Calculated properties

We ran DFT (r2SCAN) on delafossite AgAlO2 (R-3m, rhombohedral) and found that its electronic permittivity by r2SCAN is 5.31.
When MoSe2 (2H, P63/mmc) is measured, the electronic permittivity is 17.1 (in the basal plane, infrared reflectivity). We ran DFT (r2SCAN) on MoSe2 (P31m) and found that its electronic permittivity by r2SCAN is 18.06.
We ran DFT (r2SCAN) on Zn2In2GaAs3Te2 (C2, monoclinic) and found that its electronic permittivity by r2SCAN is 10.53.
When RbSm(CO3)2 (C2/c, monoclinic) is calculated with DFT (r2SCAN), the electronic permittivity by r2SCAN is 2.74.
We ran DFT (r2SCAN) on LiSbO3 (Pnna) and found that its electronic permittivity by r2SCAN is 3.55.